Calculated properties

RbCuCl₃ (rubidium copper trichloride) (C2/c), for T = 300 K by r2SCAN+rVV10 → phonon thermal conductivity (κ_ph) 0.58 W m⁻¹ K⁻¹, isotopically pure lattice thermal conductivity 0.59 W m⁻¹ K⁻¹, κ_ph with boundary scattering for 100 nm grains 0.54 W m⁻¹ K⁻¹, thermal diffusivity due to phonons 0.37 mm²/s, C_V 1.60 MJ/(m³ K), heat-capacity-weighted anharmonic phonon linewidth as a percentage of frequency 7.7
CrAgBaSe₃ (P2₁/m), for T = 300 K by DFT-r2SCAN → phonon thermal conductivity (κ_ph) 1.1 W m⁻¹ K⁻¹, isotopically pure lattice thermal conductivity 1.1 W m⁻¹ K⁻¹, κ_ph with boundary scattering for 100 nm grains 0.78 W m⁻¹ K⁻¹, thermal diffusivity due to phonons 0.65 mm²/s, C_V 1.65 MJ/(m³ K), heat-capacity-weighted anharmonic phonon linewidth as a percentage of frequency 4.8